1. Hf4BN (No. 65): SevenNet-0 (machine-learned potential) lowest zone-center optical phonon frequency (negative if imaginary) -31.34 cm-1
2. Hf4C (Pm-3m): r2SCAN meta-GGA (remark: without LO-TO splitting) ω_max(Γ) 510 cm-1